Crystal; Symmetry; System; Method; Isochoric heat capacity [MJ/(m³ K)]
Ca(N3)2; Fddd; at 300 K; DFT (r2SCAN); 2.10
Bi₂Ge₃O₉; P6₃/m; calculated at 300 K; DFT (r2SCAN); 2.08
zirconium selenite (Zr(SeO₃)₂); P2₁/c; calculated at 300 K; DFT (r2SCAN); 1.97
rhodium sulfate (Rh₂(SO₄)₃); R3̄; calculated at 600 K; DFT (r2SCAN); 2.83
cobalt metaphosphate (CoP₂O₆); C2/c; calculated at 600 K; r2SCAN+U; 2.95